r²SCAN with HSE06 band edges gives P-site C (CP) in RuSi₄P₄ in P1, triclinic (site 1a at 0.77 0.64 0.56, in the growth that favours it most) a formation energy at the VBM for charge state +1 of 2.64 eV, a formation energy at the VBM for charge state 0 of 2.42 eV and a formation energy at the VBM for charge state -1 of 2.48 eV.

r²SCAN+rVV10 with HSE06 band edges predicts that Hg-site Li (LiHg) in mercury zinc telluride (HgZn₂Te₃) in Cc, monoclinic (in the growth that favours it most) has a formation energy at the VBM for charge state 0 of 0.73 eV and a formation energy at the VBM for charge state -1 of 0.76 eV.

r²SCAN with HSE06 band edges gives interstitial Sb in Sb2O3 in Pccn (in the growth that favours it most) a formation energy at the VBM for charge state +3 of -2.49 eV, a formation energy at the VBM for charge state +2 of -0.11 eV, a formation energy at the VBM for charge state +1 of 1.31 eV, a formation energy at the VBM for charge state 0 of 4.00 eV and a formation energy at the VBM for charge state -1 of 5.70 eV.

r²SCAN with HSE06 band edges predicts that the O self-interstitial (Oᵢ) in sodium erbium oxide (NaErO₂) in C2/c, monoclinic (in the growth that favours it most) has a formation energy at the VBM for charge state +1 of 1.34 eV, a formation energy at the VBM for charge state 0 of 2.07 eV, a formation energy at the VBM for charge state -1 of 5.46 eV and a formation energy at the VBM for charge state -2 of 9.06 eV.

r²SCAN+rVV10 with HSE06 band edges gives La-site Fe (FeLa) in lanthanum bismuth selenide (LaBi₃Se₆) in P2₁/m, monoclinic (in the growth that favours it most) a formation energy at the VBM for charge state +1 of 1.80 eV, a formation energy at the VBM for charge state 0 of 1.65 eV, a formation energy at the VBM for charge state -1 of 2.06 eV and a formation energy at the VBM for charge state -2 of 3.52 eV.

r²SCAN+rVV10 with HSE06 band edges gives a Zn vacancy defect (VZn) in strontium zinc antimonide (SrZn₂Sb₂) in P-3m1, trigonal (in the growth that favours it most) a formation energy at the VBM for charge state 0 of 0.92 eV, a formation energy at the VBM for charge state -1 of 0.93 eV and a formation energy at the VBM for charge state -2 of 0.98 eV.

r²SCAN with HSE06 band edges predicts that an O vacancy defect (VO) in calcium zinc oxide (CaZn₃O₄) in Cm, monoclinic (site 2a at 0.31 0 0.29, in the growth that favours it most) (remark: further charges may be stable) has a formation energy at the VBM for charge state +2 of -3.93 eV and a formation energy at the VBM for charge state 0 of 1.12 eV.

r²SCAN+rVV10 with HSE06 band edges gives a Ga vacancy defect (VGa) in gallium aluminum antimonide (GaAl₃Sb₄) in P-43m, cubic (in the growth that favours it most) (remark: further charges may be stable) a formation energy at the VBM for charge state +3 of 2.82 eV, a formation energy at the VBM for charge state +2 of 3.00 eV, a formation energy at the VBM for charge state +1 of 2.85 eV, a formation energy at the VBM for charge state 0 of 2.83 eV, a formation energy at the VBM for charge state -1 of 3.01 eV and a formation energy at the VBM for charge state -2 of 3.58 eV.

r²SCAN+rVV10 with HSE06 band edges gives Cd-site Pr (PrCd) in Cu₂CdGeTe₂Se₂ in Fmm2, orthorhombic (in the growth that favours it most) a formation energy at the VBM for charge state +1 of 1.28 eV and a formation energy at the VBM for charge state 0 of 1.87 eV.

r²SCAN with HSE06 band edges gives Sr-site La (LaSr) in strontium scandium gallium sulfide (Sr₂ScGaS₅) in Cmc2₁, orthorhombic (site 4a at 0 0.13 0.36, in the growth that favours it most) (remark: further charges may be stable) a formation energy at the VBM for charge state +1 of -2.00 eV and a formation energy at the VBM for charge state 0 of 0.80 eV.

r²SCAN with HSE06 band edges predicts that Sn-site Sb (SbSn) in columbite-type tin(IV) oxide (in the growth that favours it most) (remark: further charges may be stable) has a formation energy at the VBM for charge state +1 of -3.21 eV.

r²SCAN with HSE06 band edges gives interstitial Li in Hf2(CN2)N2 in P-3m1 (in equilibrium with the phases into which the crystal would decompose) (remark: further charges may be stable) a formation energy at the VBM for charge state +1 of -0.21 eV.

r²SCAN with HSE06 band edges gives a Te vacancy defect (VTe) in BaSrAg₂Te₂F₂ in P4mm, tetragonal (site 1a at 0 0 0.81, in the growth that favours it most) (remark: further charges may be stable) a formation energy at the VBM for charge state +2 of 0.91 eV, a formation energy at the VBM for charge state +1 of 1.51 eV, a formation energy at the VBM for charge state 0 of 1.99 eV, a formation energy at the VBM for charge state -1 of 3.98 eV, a formation energy at the VBM for charge state -2 of 6.13 eV and a formation energy at the VBM for charge state -3 of 8.53 eV.

r²SCAN+rVV10 with HSE06 band edges predicts that Li at an interstitial site (Liᵢ) in Pd₃P₂S₈ (palladium thiophosphate) in P-3m1, trigonal (in the growth that favours it most) (remark: further charges may be stable) has a formation energy at the VBM for charge state +1 of -0.46 eV.

r²SCAN with HSE06 band edges predicts that Ti-site Cr (CrTi) in monoclinic dibarium titanate (in the growth that favours it most) (remark: Its formation energy is below zero at every Fermi level, so either the crystal takes up this defect in bulk, or a competing phase that would limit it isn't listed) has a formation energy at the VBM for charge state +2 of -4.78 eV, a formation energy at the VBM for charge state +1 of -2.89 eV, a formation energy at the VBM for charge state 0 of -0.14 eV, a formation energy at the VBM for charge state -1 of 4.51 eV, a formation energy at the VBM for charge state -2 of 9.62 eV and a formation energy at the VBM for charge state -3 of 15.19 eV.

r²SCAN with HSE06 band edges predicts that Si-site Al (AlSi) in Mg₂SiO₄ (dimagnesium silicate) in P-3m1, trigonal (in the growth that favours it most) (remark: further charges may be stable) has a formation energy at the VBM for charge state 0 of 1.80 eV and a formation energy at the VBM for charge state -1 of 3.88 eV.

r²SCAN with HSE06 band edges gives a Na antisite on the Rb site (NaRb) in rubidium sodium zinc phosphide (RbNaZn₂P₂) in P-3m1, trigonal (in the growth that favours it most) a formation energy at the VBM for charge state 0 of 0.27 eV.

r²SCAN+rVV10 with HSE06 band edges predicts that Ti on Bi's site in BiSbTe3 in P2/m (in the growth that favours it most) has a formation energy at the VBM for charge state +1 of 0.36 eV, a formation energy at the VBM for charge state 0 of 0.66 eV and a formation energy at the VBM for charge state -1 of 1.31 eV.

r²SCAN+rVV10 with HSE06 band edges gives the Sb self-interstitial (Sbᵢ) in strontium copper antimonide (SrCuSb) in P6₃/mmc, hexagonal (in the growth that favours it most) (remark: further charges may be stable) a formation energy at the VBM for charge state 0 of 2.17 eV, a formation energy at the VBM for charge state -1 of 2.18 eV, a formation energy at the VBM for charge state -2 of 2.69 eV and a formation energy at the VBM for charge state -3 of 3.41 eV.

r²SCAN with HSE06 band edges gives a K vacancy defect (VK) in potassium scandium fluoride (KSc₂F₇) in Cmmm, orthorhombic (in the growth that favours it most) (remark: further charges may be stable) a formation energy at the VBM for charge state 0 of 0.90 eV and a formation energy at the VBM for charge state -1 of 3.45 eV.

r²SCAN with HSE06 band edges gives a Ge vacancy defect (VGe) in olivine magnesium orthogermanate (in the growth that favours it most) (remark: further charges may be stable) a formation energy at the VBM for charge state -4 of 20.36 eV.

r²SCAN with HSE06 band edges predicts that N on O's site in Au2(Se2O5)(SeO3)2 in C2/c (site 8f at 0.1 0.01 0.5, in equilibrium with the phases into which the crystal would decompose) has a formation energy at the VBM for charge state +3 of 1.85 eV, a formation energy at the VBM for charge state +2 of 2.40 eV, a formation energy at the VBM for charge state +1 of 3.39 eV, a formation energy at the VBM for charge state 0 of 4.07 eV and a formation energy at the VBM for charge state -1 of 6.35 eV.

r²SCAN with HSE06 band edges predicts that O-site N (NO) in ZrP₂O₇ (zirconium(IV) pyrophosphate) in Pnnm, orthorhombic (site 2c at 0 0.5 0, in the growth that favours it most) (remark: The perfect crystal gains by a distortion that a defect or a carrier set off in another calculation, so it is probably unstable at 0 K, and these numbers are for the undistorted form) has a formation energy at the VBM for charge state 0 of 2.18 eV and a formation energy at the VBM for charge state -1 of 4.39 eV.

r²SCAN+rVV10 with HSE06 band edges predicts that Cd-site Co (CoCd) in Cd₃TeS₂ in Fdd2, orthorhombic (site 16b at 0.02 0.08 0.51, in the growth that favours it most) (remark: further charges may be stable) has a formation energy at the VBM for charge state +2 of 0.96 eV, a formation energy at the VBM for charge state +1 of 0.30 eV, a formation energy at the VBM for charge state 0 of 0.27 eV and a formation energy at the VBM for charge state -1 of 2.19 eV.

r²SCAN+rVV10 with HSE06 band edges predicts that Mg-site Li (LiMg) in magnesium cadmium selenide (MgCdSe₂) in R3m, rhombohedral (in the growth that favours it most) (remark: further charges may be stable) has a formation energy at the VBM for charge state +1 of 1.26 eV, a formation energy at the VBM for charge state 0 of 0.98 eV and a formation energy at the VBM for charge state -1 of 1.45 eV.

r²SCAN with HSE06 band edges gives Ge on S's site in GeS2 in I-42d (in the growth that favours it most) a formation energy at the VBM for charge state +2 of -1.02 eV, a formation energy at the VBM for charge state +1 of 0.51 eV, a formation energy at the VBM for charge state 0 of 1.38 eV, a formation energy at the VBM for charge state -1 of 4.01 eV and a formation energy at the VBM for charge state -2 of 6.36 eV.

r²SCAN+rVV10 with HSE06 band edges predicts that P-site O (OP) in In₄AsP₃ in P-43m, cubic (in the growth that favours it most) has a formation energy at the VBM for charge state +1 of 0.93 eV, a formation energy at the VBM for charge state 0 of 1.90 eV and a formation energy at the VBM for charge state -1 of 2.96 eV.

r²SCAN+rVV10 with HSE06 band edges gives Se-site S (SSe) in AgInP₂Se₆ in P-31c, trigonal (in the growth that favours it most) a formation energy at the VBM for charge state +1 of -0.06 eV, a formation energy at the VBM for charge state 0 of 0.04 eV and a formation energy at the VBM for charge state -1 of 2.11 eV.

r²SCAN with HSE06 band edges predicts that B vacancy in Pb2(BO3)Br in P321 (in the growth that favours it most) (remark: further charges may be stable) has a formation energy at the VBM for charge state +2 of 2.00 eV, a formation energy at the VBM for charge state +1 of 2.57 eV, a formation energy at the VBM for charge state 0 of 3.76 eV, a formation energy at the VBM for charge state -1 of 4.95 eV, a formation energy at the VBM for charge state -2 of 6.72 eV and a formation energy at the VBM for charge state -3 of 8.96 eV.

r²SCAN with HSE06 band edges gives Se-site N (NSe) in Cu₂HgSnSeS₃ in Cm, monoclinic (in the growth that favours it most) a formation energy at the VBM for charge state 0 of 3.50 eV and a formation energy at the VBM for charge state -1 of 3.55 eV.

r²SCAN+rVV10 with HSE06 band edges gives O-site S (SO) in C₁₆H₁₂N₂O₈ in P-1, triclinic (site 2i at 0.25 0.5 0.7, in equilibrium with the phases into which the crystal would decompose) a formation energy at the VBM for charge state +1 of -0.32 eV, a formation energy at the VBM for charge state 0 of -0.04 eV and a formation energy at the VBM for charge state -1 of 3.33 eV.

r²SCAN with HSE06 band edges gives Ag on Cu's site in AgCu2PS4 in I-42m (in the growth that favours it most) a formation energy at the VBM for charge state 0 of 0.17 eV, a formation energy at the VBM for charge state -1 of 3.04 eV and a formation energy at the VBM for charge state -2 of 5.34 eV.